DFT results

With r²SCAN+rVV10, we obtain for Cs2CeAc2S6 [C2/m] an average volume per atom of 35.8 Å3/atom.
With r2SCAN, we obtain for a crystalline W3HfN4 electrode on a-Al2O3, interfacial oxygen 2 nm⁻² (remark: a learned potential made the glass; this method failed its lab check) a WF_eff of 5.737 eV.
With r²SCAN+U, we obtain for Sr2MnCl6 [P21/c] a calculated density of 3.16 g cm⁻³ and a ΔE vs. competing phases of 4 meV atom⁻¹.
With LAK, we obtain for CaTi2O4-type MgCr2O4 (remark: in its own antiferromagnetic order) a net magnetization of 0.00 Bohr magnetons per atom.
With rVV10, we obtain for NiRe2O8 [P-3m1] ((0001) in-plane biaxial strain of +3%) a maximum spin magnetic moment on a single atom of 1.639 Bohr magnetons, an E(ε) − E(0) of 7.329 meV atom⁻¹ and an average in-plane normal stress (+ tensile, − compressive) of 2.487 GPa.
Calculations on holes in ordered Cd0.875Zn0.125Te [F-43m] with HSE06 + spin-orbit coupling yield a S (300 K, doping 1e+18 cm⁻³) of 468 μV K⁻¹, a S (300 K, doping 1e+19 cm⁻³) of 274 μV K⁻¹, a S (300 K, doping 1e+20 cm⁻³) of 107 μV K⁻¹ and a S (300 K, doping 1e+21 cm⁻³) of 28 μV K⁻¹.
Calculations on LiTaSe2 [P-6m2] with PET-OMat-S+D3(BJ) (machine-learned potential) yield a lowest optical phonon frequency at Γ (imaginary shown as negative) of 153.7 cm-1.
Calculations on Cr6PdGa4 [I4/mmm] with r2SCAN yield a bulk elastic modulus of 73 GPa.